First-principles data

We ran DFT (r2SCAN) on YFe2SiP [I4mm] and found that its formation energy is -0.74 eV per atom.
We ran DFT (r2SCAN) on NaTlNpF6 [P-31c, #163] and found that its formation energy is -3.29 eV per atom.
We ran r2SCAN+rVV10 on Ga2PSe [P63mc] and found that its formation energy is -0.57 eV per atom.
We ran DFT (r2SCAN) on HfPd6In5 [Cmmm, #65] and found that its formation energy is -0.62 eV per atom.
When TiFeCoZn [Pmmm, #47] is calculated with DFT (r2SCAN), the formation energy is -0.11 eV per atom.
When CdSnGeO5 [C2/c] is calculated with DFT (LDA) (remark: doubtful: it includes the strain energy of another functional's geometry), the formation energy is -1.84 eV per atom.
When GaAl3P2As2 [Cmm2] is calculated with PET-MAD-S 1.6 (machine-learned potential), the formation energy is -0.62 eV per atom.
We ran vdW-DF3-opt2 on TaTe5 [Cmcm, #63] and found that its formation energy is -0.14 eV per atom.
We ran TPSS on Ca2Ge3O8 [C2/m] (remark: doubtful: it includes the strain energy of another functional's geometry) and found that its formation energy is -2.22 eV per atom.
We ran DFT (PBE) on palladium iodate (Pd(IO3)2) [Pbca, #61] and found that its formation energy is -0.27 eV per atom.
When Sr4MnF10 [I4/m] is calculated with r2SCAN+U, the formation energy is -3.96 eV per atom.
We ran DFT (PBEsol) on Na2SrBr4 [C2/m, #12] and found that its formation energy is -1.89 eV per atom.
We ran DFT (r2SCAN) on Ba3O2S [P-3m1, #164] and found that its formation energy is -2.57 eV per atom.
We ran DFT (r2SCAN) on BaLuGe4N7 [P63mc] and found that its formation energy is -0.73 eV per atom.
We ran DFT (r2SCAN) on K2CoO3 [Cmcm, #63] and found that its formation energy is -1.47 eV per atom.
We ran DFT (r2SCAN) on Ca3Ir2Zn9 [Immm] and found that its formation energy is -0.34 eV per atom.
We ran DFT (LDA) on LiAgPbSe2 [P2/c, #13] (remark: doubtful: it includes the strain energy of another functional's geometry) and found that its formation energy is -0.50 eV per atom.
We ran DFT (r2SCAN) on Zr2ZnAl [P4/mmm, #123] and found that its formation energy is -0.38 eV per atom.
When LiCu5Ta2Te8 [P-4m2, #115] is calculated with r2SCANh, the formation energy is -0.41 eV per atom.
When MgSbTe [P3m1, #156] is calculated with r2SCAN+rVV10, the formation energy is -0.67 eV per atom.
Experimentally, MoS2 (molybdenite, C7, P63/mmc) has a formation enthalpy of -276.1 kJ/mol (298.15 K). When 1T-molybdenum disulphide is calculated with r2SCAN+rVV10, the formation energy is -0.70 eV per atom.
We ran DFT (r2SCAN) on HfTaCr [Imma, #74] and found that its formation energy is 0.06 eV per atom.
We ran DFT (PBEsol) on NaAlS2 [P-3m1, #164] and found that its formation energy is -1.23 eV per atom.
We ran rev-vdW-DF2 on TaSn2Pt2Te10 [C2/m, #12] and found that its formation energy is -0.21 eV per atom.